Simulation summary

Q: What does PBEsol give for WC-type zirconium monotelluride?
A: The reflectance at 589 nm is 43.97 %, the refractive index at 589 nm is 3.748, the extinction coefficient at 589 nm is 2.053, the refractive index at 193 nm is 1.844 and the extinction coefficient at 193 nm is 2.674.